Simulation summary

- tetragonal CdAs$_{2}$(100) deposited on hexagonal WS$_{2}$(0001): r2SCAN+rVV10 interfacial work of separation 0.288 J/m², shortest nearest-neighbor distance across the interface 2.82 Å, interfacial dipole 0.0791 eV
- Ir$_{3}$Zn$_{7}$ [C2/m]: DFT (r2SCAN) interband imaginary permittivity ε″ at 3 eV 11, interband imaginary permittivity ε″ at 5 eV 11
- Mo$_{2}$GaC MAX phase, -1% uniaxial strain along [1-100]: PET-OMat-S (machine-learned potential) lowest q = 0 optical phonon frequency ν$_{opt}$ (minus sign if imaginary) 74.05 cm^-1
- Mg$_{7}$Ga [Fm$\bar{3}$m]: DFT (PBEsol) volume per atom 21.5 Å³ per atom
- Ag$_{2}$Se$_{2}$O$_{7}$ [P$\bar{1}$]: DFT (r2SCAN) electron effective mass m* 0.43 mₑ
- YSnSi [Cmcm]: rev-vdW-DF2 volume per atom 22.9 Å³ per atom
- Al(001)/TiO$_{2}$(001) (anatase type): r2SCAN+rVV10 (remark: this method failed its lab check) interfacial work of separation 1.16 J/m², work of adhesion (capped at twice the metal surface energy) 1.16 J/m², wetting angle θ 92 °
- Rh$_{4}$Ir$_{2}$Pt$_{3}$ [C2/m]: DFT (r2SCAN) C$_{11}$ 455 GPa, C$_{12}$ 220 GPa, C$_{13}$ 214 GPa, C$_{22}$ 457 GPa, C$_{23}$ 224 GPa, C$_{33}$ 453 GPa
- TlPu$_{3}$F$_{10}$ [C2/m]: DFT (r2SCAN) shortest Pu–F bond length 2.28 Å, shortest Tl–F bond length 2.83 Å
- Ga$_{2}$AlPTe$_{3}$ [Cm]: DFT (r2SCAN) volume per atom 27.9 Å³ per atom
- PdAs$_{2}$O$_{6}$ [P$\bar{3}$1m]: r2SCAN shifted to the HSE06 gap threshold energy for direct absorption of 1 per micrometer 3.53 eV, calculated energy difference ΔE (absorption onset minus band gap) 0.07 eV, threshold energy for direct absorption of 10 per micrometer 3.58 eV, direct absorption coefficient at 589 nm 0.00 per μm, ideal solar cell efficiency for a 0.5 μm thick absorber with direct absorption only 1.1 %
- monoclinic Nb$_{2}$O$_{5}$(001) deposited on cubic AlAs(110): r2SCAN+rVV10 interfacial work of separation 1.16 J/m², shortest nearest-neighbor distance across the interface 1.75 Å, interfacial dipole 0.26 eV